Simulation summary

* K4BaSrO4 in P-3m1: HSE06 calculated least direct gap 3.57 eV, calculated band gap with spin-orbit coupling 3.26 eV
* La6InPb2 in P-62m: r2SCAN+SOC formation energy -0.59 eV/atom
* GeV3O9 in Cc: r2SCAN+U electron mass (at 13° from the normal to the ab plane) 1.3 m_e, electron mass (along b) 1.4 m_e, electron mass (at 13° from a) 3.8 m_e
* Sc2NiPd in P4/mmm: r2SCAN field gradient Vzz (Sc) -0.07 ×10²¹ V/m², field gradient's asymmetry (Sc) 0.00, quadrupole coupling size (Sc) 0.355 MHz, highest NQR line (Sc) 0.076 MHz, field gradient Vzz (Ni) 0.72 ×10²¹ V/m², field gradient's asymmetry (Ni) 0.00
* ordered Ge0.8Si0.2Te in R3m, (0001) surface: r2SCAN+rVV10 (remark: may be polar) surface energy 0.39 J/m2
* ScZnGa in P6_3/mmc: r2SCAN mean Bader charge (Sc) 1.48 e, mean Bader charge (Zn) -0.55 e, mean Bader charge (Ga) -0.93 e
* Bi3ScMo2O12 in C2/c: r2SCAN highest polar longitudinal frequency 919 cm-1
* YCu8Al4 in I4/mmm: r2SCAN states at the Fermi level 0.36 per eV per atom
* MgMn3Se4 in Pmn2_1: r2SCAN+rVV10 shifted to the HSE06 gap refractive index at 589 nm (along a) 2.44, refractive index at 589 nm (along b) 2.46, refractive index at 589 nm (along c) 2.46
* Zr3AlC2 MAX phase, (0001) surface: r2SCAN adsorption energy of H by r2SCAN -1.47 eV
* Cs3NaCr2Br9 in P-3m1: r2SCAN+U+rVV10 quadrupole coupling size (Cr) 19.5 MHz, highest NQR line (Cr) 9.76 MHz
* Ca2YIrO6 in P2_1/c, (010) surface, O termination above O: r2SCAN outer atoms move out from slab middle (O) -0.25 Å
* Y3Si in Pnma, (010) surface, 9.0 Å film: HSE12s calculated band gap 0.00 eV
* Cs3Ca2InCl9 in P-3m1: r2SCAN+rVV10 nearest neighbours (Ca–Cl) 2.68 Å, nearest neighbours (In–Cl) 2.71 Å, nearest neighbours (Cs–Cl) 3.79 Å
* Zr2GaBi3 in P-4m2: PET-OMat-S (machine-learned potential) lowest optical phonon at the zone centre (negative if imaginary) 59.50 cm⁻¹
* BaMnRuAs2 in I-4m2, 99Ru Mössbauer parameters: r2SCAN isomer shift against Ru metal (Ru) -0.47 mm/s, quadrupole coupling (Ru) -0.04 mm/s, field gradient Vzz (Ru) -0.46 ×10²¹ V/m², field gradient's asymmetry (Ru) 0.00